DFT results

When SrTa₄O₁₁ (space group P6₃22) is calculated with a learned potential, harmonic, at constant volume, without any electrons' part, on a structure that the potential relaxed and DFT didn't, the harmonic phonon heat capacity at 298 K calculated with a machine-learned potential is 298 J/(mol K). We ran PET-OMat, harmonic, at constant volume, on a structure that the potential relaxed and DFT didn't on Rh₂WO₇ (space group P2₁) and found that its harmonic phonon heat capacity at 298 K calculated with a machine-learned potential is 183 J/(mol K). We ran a learned potential, harmonic, at constant volume, without any electrons' part, on a structure that the potential relaxed and DFT didn't on Mg₂GaSbN₄ (space group Pc) and found that its harmonic phonon heat capacity at 298 K calculated with a machine-learned potential is 140.8 J/(mol K). When Zn2GeO3 (space group P212121) is calculated with PET-MAD, harmonic, at constant volume, on a structure that the potential relaxed and DFT didn't, the harmonic phonon heat capacity at 298 K calculated with a machine-learned potential is 119.4 J/(mol K). As measured, MgFe2O4 (α, Fd-3m) has a heat capacity of 144 J/(mol K) (298 K). We ran a learned potential, harmonic, at constant volume, without any electrons' part, on a structure that the potential relaxed and DFT didn't on MgFe₂O₄ (magnesium ferrite) (space group Cmcm) and found that its harmonic phonon heat capacity at 298 K calculated with a machine-learned potential is 133.7 J/(mol K). We ran PET-MAD, harmonic, at constant volume, on a structure that the potential relaxed and DFT didn't on SrCuSb₂O₅ (space group P3̄) and found that its harmonic phonon heat capacity at 298 K calculated with a machine-learned potential is 174.6 J/(mol K). We ran PET-OMat, harmonic, at constant volume, on a structure that the potential relaxed and DFT didn't on NdNi₂SbO₆ (space group Pnma) and found that its harmonic phonon heat capacity at 298 K calculated with a machine-learned potential is 196 J/(mol K). We ran PET-MAD, harmonic, at constant volume, on a structure that the potential relaxed and DFT didn't on Ca3Ti3Cu4 (space group Pmmn) and found that its harmonic phonon heat capacity at 298 K calculated with a machine-learned potential is 237 J/(mol K). We ran PET-OMat, harmonic, at constant volume, on a structure that the potential relaxed and DFT didn't on Cu2HgBeO5 (space group P2) and found that its harmonic phonon heat capacity at 298 K calculated with a machine-learned potential is 168.3 J/(mol K). We ran PET-MAD, harmonic, at constant volume, on a structure that the potential relaxed and DFT didn't on Hf2SnO6 (space group P21/c) and found that its harmonic phonon heat capacity at 298 K calculated with a machine-learned potential is 168.3 J/(mol K). We ran a learned potential, harmonic, at constant volume, without any electrons' part, on a structure that the potential relaxed and DFT didn't on RuB26N27 (space group Cm) and found that its harmonic phonon heat capacity at 298 K calculated with a machine-learned potential is 540 J/(mol K). We ran a learned potential, harmonic, at constant volume, on a structure that the potential relaxed and DFT didn't on MoSi₁₅C₁₆ (space group I4̄3m) (element: Mo) and found that its harmonic phonon heat capacity at 298 K calculated with a machine-learned potential is 435 J/(mol K). In experiments on SiC (phase not stated), the heat capacity is 27.6 J/(mol K) (300 K). When 8H-SiC (space group P63mc) is calculated with a learned potential, harmonic, at constant volume, without any electrons' part, on a structure that the potential relaxed and DFT didn't, the harmonic phonon heat capacity at 298 K calculated with a machine-learned potential is 26.2 J/(mol K). When Na₃Sr₂NbO₆ (space group Fddd) is calculated with a learned potential, harmonic, at constant volume, on a structure that the potential relaxed and DFT didn't, the harmonic phonon heat capacity at 298 K calculated with a machine-learned potential is 250 J/(mol K). We ran PET-OMat, harmonic, at constant volume, on a structure that the potential relaxed and DFT didn't on MnCo2CuInSi (space group P3m1) and found that its harmonic phonon heat capacity at 298 K calculated with a machine-learned potential is 137.4 J/(mol K). When Na₃Li₃Fe₃P₄O₁₆ (space group I2₁3) is calculated with a learned potential, harmonic, at constant volume, without any electrons' part, on a structure that the potential relaxed and DFT didn't, the harmonic phonon heat capacity at 298 K calculated with a machine-learned potential is 502 J/(mol K).